* monoclinic MgMnF5 (No. 14): r²SCAN+U volume 12 Å³ per atom